| Crystal | Space group | Method | Result |
|---|---|---|---|
| Al2GaP3 | No. 119 | PBEsol | volume of the unit cell (12 atoms) 247.3 Å³; volume per atom 20.61 Å³ |
| TlLi2Sb | No. 225 | r²SCAN+rVV10 | volume of the unit cell (Z = 4) 343.5 Å³ |
| lanthanum diarsenide | No. 64 | MACE-MPA-0 (machine-learned potential) | volume of the unit cell 604.5 Å³; number of atoms in the cell 24; volume per atom 25.19 Å³ |
| Zn2AuCu5Y8 | No. 139 | MACE-MPA-0 (machine-learned potential) | volume of the unit cell (Z = 2) 705.2 Å³ |
| SnZnO2 | P3m1 | r2SCAN | volume of the unit cell (12 atoms) 195.7 Å³ |
| MoZr2HfC4 | No. 160 | r2SCAN | volume of the unit cell (hexagonal axes) 291.4 Å³; number of atoms in the cell 24 |
| Pt4Co3Fe8Mn | No. 99 | PBEsol | volume of the unit cell (16 atoms) 194.3 Å³ |
| ordered Hf0.625Zr0.375N | No. 10 | PBEsol | volume of the unit cell (16 atoms) 184.1 Å³ |
| 1T-niobium diselenide | - | GFN1-xTB (tight binding) | volume of the unit cell 51.93 Å³; number of formula units Z 1; volume per atom 17.31 Å³ |
| TiWO5 | Cc | r²SCAN+rVV10 | volume of the unit cell (Z = 4) 313.0 Å³; volume per atom 11.18 Å³ |
| ordered Mo0.75W0.25 | No. 225 | EAM (force field) | volume of the unit cell 252.1 Å³; number of atoms in the cell 16; volume per atom 15.76 Å³ |
| CsCo2Se2 | I4/mmm | r2SCAN | volume of the unit cell (Z = 2) 233.7 Å³ |
| Ga2BiSb | P-4m2 | HSE06 | volume of the unit cell (4 atoms) 121.8 Å³ |
| SnIn2AgAu2 | No. 115 | HSE12s | volume of the unit cell 140.2 Å³; number of atoms in the cell 6 |
| SrGeN2 | No. 14 | r2SCAN | volume of the unit cell 243.2 Å³; number of formula units Z 4; volume per atom 15.20 Å³ |
| AgCoSb4 | No. 14 | PBE | volume of the unit cell (12 atoms) 277.9 Å³; volume per atom 23.16 Å³ |